Simulation summary

orthorhombic Pd-Bi compound Pd₅Bi [Cmme, No. 67]
functional: DFT (r2SCAN)
real part of the dielectric constant at a wavelength of 633 nm: -9.8
imaginary part of the relative permittivity at 633 nm: 22

trigonal In₂AlN₂Sb [P3m1, No. 156]
functional: DFT (LDA)
remark: doubtful
density of states N(E) averaged over approximately E_F ± 0.2 eV: 0.259 states/eV per atom

rhombohedral ordered Rb₀.₂₅Na₀.₇₅BeCl₃ [R32, No. 155]
functional: r2SCAN+rVV10 shifted to the HSE06 gap
photon energy hν at the 1 per micron onset of direct absorption: 7.33 eV
calculated absorption edge offset above E_g: 0.41 eV
photon energy hν at the 10 per micron onset of direct absorption: 7.81 eV
direct contribution to the absorption coefficient at 589 nm: 0.00 per μm
theoretical maximum power conversion efficiency of a 0.5 μm thick solar cell from direct absorption: 0.0 %

rhombohedral La-Sc-Cu-Al compound LaSc₂Cu₄Al [R3̄m, No. 166]
functional: DFT (r2SCAN)
ρλ product along the least favorable axis: 28.5 ×10⁻¹⁶ Ω m²

orthorhombic Ti-Cu-Ga compound Ti₃Cu₄Ga₄ [Immm, No. 71]
functional: DFT (r2SCAN)
average Ti Bader charge: 1.25 e
average Cu Bader charge: -0.44 e
average Ga Bader charge: -0.50 e

orthorhombic K₂MnO₃ (potassium manganese oxide) [Cmcm, No. 63]
functional: DFT (r2SCAN)
bulk modulus B_0: 63 GPa

monoclinic Na₃TlY₂O₆ (sodium thallium yttrium oxide) [C2/m, No. 12]
functional: r2SCAN shifted to the HSE06 gap
photon energy hν at the 1 per micron onset of direct absorption: 3.67 eV
calculated absorption edge offset above E_g: 0.30 eV
photon energy hν at the 10 per micron onset of direct absorption: 3.97 eV
direct contribution to the absorption coefficient at 589 nm: 0.00 per μm
theoretical maximum power conversion efficiency of a 0.5 μm thick solar cell from direct absorption: 0.7 %

rhombohedral FeF₃ [R3̄c, No. 167]
functional: GW (G₀W₀@r2SCAN)
calculated smallest direct band-gap energy E_g,dir: 5.55 eV
calculated electronic band gap E_g with SOC included: 5.53 eV
renormalisation factor Z at the valence-band maximum: 0.72
Z_CBM: 0.65

2H Cu₃Al martensite, isolated Mn solute atom
functional: DFT (r2SCAN)
remark: it replaces Al; with a chemical potential of -0.69 eV for the replaced atom
solution enthalpy referenced to the pure solute element: 0.08 eV

MgAlGaSnAs4 [I-4], at 1 GPa
functional: MACE-MPA-0 (machine-learned potential)
min. optical phonon freq. at Γ (imag. as negative): 70.68 cm^-1

(101̄0) hexagonal Cd₃S₂Se surface [P6₃mc, No. 186], t_film = 3.6 Å
functional: DFT-PBEsol
surface energy per unit area: 0.30 J m-2

tetragonal Mg-Rh-Sn compound Mg₃Rh₄Sn [P4/mmm, No. 123]
functional: DFT (r2SCAN)
ε″ (interband, 3 eV): 9.9
ε″ (interband, 5 eV): 7.5